DFT results

| crystal | space group | case | functional | remark | result |
|---|---|---|---|---|---|
| GeSi<sub>3</sub> | P2/m | under biaxial strain of -1.5% in the (010) plane | PET-OMat-S (machine-learned potential) | - | elastic strain energy 5.365 meV atom⁻¹; mean biaxial stress (tension positive) -2.750 GPa |
| VBr<sub>2</sub> (vanadium(II) bromide) | P-3m1 | - | r2SCAN with spin–orbit coupling | - | orbital moment μ<sub>L</sub> of V with magnetisation parallel to [2 4 −1] -0.006 μB |
| TiPdAu | I4mm | - | r2SCAN | - | lattice parameter a 3.354 Å; c lattice constant 8.513 Å; ρ 12.18 g/cc; mean nearest-neighbour distance 2.721 Å; minimum distance between any two atoms 2.711 Å |
| Pd<sub>15</sub>Sn<sub>4</sub>Te | P4/mmm | - | r2SCAN | - | average volume of palladium atoms by Bader partitioning 16.1 Å^3; average volume of tin atoms by Bader partitioning 15.6 Å^3; average volume of tellurium atoms by Bader partitioning 19.2 Å^3 |
| tetragonal InGaAs<sub>2</sub>(112) [zincblende (110)]/tetragonal ScVO<sub>4</sub>(101) | - | - | r2SCAN+rVV10 | - | work of separation W<sub>sep</sub> 0.45 J m⁻²; shortest interfacial contact distance 2.11 Å; dipole potential step across the interface 1.07 eV |
| Ba<sub>2</sub>RhNbO<sub>6</sub> | Fm-3m | at T = 600 K | r2SCAN | - | κ<sub>lat</sub> 4.9 W/(m·K); phonon thermal conductivity of the isotopically pure crystal 5.0 W/(m·K); lattice thermal conductivity of a polycrystal with 100 nm grains 3.8 W/(m·K); thermal diffusivity of the lattice 1.7 mm²/s; C<sub>V</sub> per unit volume 2.93 MJ/(m³ K); anharmonic phonon line width in % of frequency (heat-capacity-weighted average) 3.7 |
| CaRu<sub>2</sub>CP | Cmcm | - | r2SCAN | - | modulus of rigidity 73.2 GPa; Young's modulus 193 GPa; Poisson ratio 0.32; ρ 6.46 g/cc; incompressibility K 173 GPa; A<sub>U</sub> 0.47 |
| Ba<sub>6</sub>P<sub>2</sub>NS | P2<sub>1</sub>/c | - | r2SCAN+rVV10 | - | electric field gradient V<sub>zz</sub> at S -1.49 ×10²¹ V/m²; (V<sub>xx</sub> − V<sub>yy</sub>)/V<sub>zz</sub> at the S site 0.98; unsigned quadrupole coupling constant (QCC) of S 2.49 MHz; highest ν<sub>NQR</sub>(S) 1.43 MHz |
| NiU<sub>3</sub>O<sub>10</sub> | P-1 | at T = 600 K | r2SCAN+U | - | a-axis κ<sub>ph</sub> within one 100 nm crystallite 2.2 W/(m·K); intragrain lattice thermal conductivity along b for a grain size of 100 nm 2.4 W/(m·K); κ<sub>L</sub> along c in a single 100 nm grain 2.0 W/(m·K) |
| Ag<sub>2</sub>Al<sub>2</sub>TeS<sub>3</sub> | C2 | - | r2SCAN | without LO-TO splitting | top zone-centre optical mode 431 1/cm |
| Ce<sub>2</sub>CdO<sub>2</sub>Se<sub>2</sub> | P4<sub>2</sub>/nmc | - | r2SCAN+U | without LO-TO splitting | top zone-centre optical mode 532 1/cm |
| KHoP<sub>4</sub>O<sub>12</sub> | C2/c | at T = 300 K | r2SCAN | - | cutoff frequency for 50% of the phonon heat transport 59 1/cm; cutoff frequency for 90% of the phonon heat transport 449 1/cm |